{"formula": "Rb2VBr6", "sg": "I4/mmm", "xc": "r2SCAN+U+rVV10", "remark": "the magnetic order is undecided", "total magnetic moment [μB/formula unit]": 1.00}
{"formula": "Sm3Sb5O12", "sg": "I-43m", "xc": "r2SCAN", "remark": "4f moments left out", "total magnetic moment [μB/formula unit]": 0.00}
{"formula": "Cs₃S₃Si", "sg": "C2/m", "xc": "r2SCAN+rVV10", "total magnetic moment [μB/formula unit]": 0.00}
{"formula": "Fr2MnPo2", "sg": "Ibam", "xc": "r2SCAN+rVV10", "total magnetic moment [μB/formula unit]": 0.00}